We ran HSE06+D3(BJ) on YZnPS [R-3m, no. 166] and found that its electron band mass is 0.35 m_0.
We ran DFT (r2SCAN) on Li4SnIrO6 [C2, no. 5] and found that its electron band mass is 18.00 m_0.